Task: estimate the r²SCAN+rVV10 result for PtWCl6 (platinum tungsten chloride) (P-1, no. 2) (remark: the magnetic order is undecided).
Answer: magnetic moment 0.20 μB/formula unit

Task: estimate the r2SCAN result for AgScS2 (silver scandium sulfide) (Fd-3m, no. 227).
Answer: magnetic moment 0.00 μB/formula unit

Q: What does r²SCAN+rVV10 give for BiSb2I2 (C2/m, no. 12)?
A: The magnetic moment is 0.00 μB/formula unit.

Task: estimate the r²SCAN+rVV10 result for Li3Se4 (lithium selenide) (P-6m2, no. 187).
Answer: magnetic moment 0.00 μB/formula unit

Q: What does r2SCAN give for the Ta-Nb-Mn-Ru compound TaNbMnRu3 (I4/mmm, no. 139) (remark: another spin order may be lower)?
A: The magnetic moment is 4.63 μB/formula unit.

Task: estimate the r2SCAN result for InTaO (P4/nmm) (remark: the magnetic order is undecided).
Answer: magnetic moment 0.00 μB/formula unit

Q: What does HSE06 give for the Mn-Co-Fe-Ni compound MnCo3Fe2Ni2 (P-4m2, no. 115) (remark: not the ground state)?
A: The magnetic moment is 16.13 μB/formula unit.

Q: What does r2SCAN give for CaHf2ZrN4 (calcium hafnium zirconium nitride) (R-3m, no. 166)?
A: The magnetic moment is 0.00 μB/formula unit.

Q: What does r²SCAN+U+rVV10 give for Hg3TiS2F6 (P-3m1, no. 164)?
A: The magnetic moment is 0.00 μB/formula unit.

Q: What does PBEsol give for CaNiGa2 (Cmcm)?
A: The magnetic moment is 0.00 μB/formula unit.

Task: estimate the r2SCAN result for YCrO4F (C2/m, no. 12).
Answer: magnetic moment 0.00 μB/formula unit

Task: estimate the r2SCAN result for SrLaTi2O6 (I-42m) (remark: the magnetic order is undecided).
Answer: magnetic moment 0.34 μB/formula unit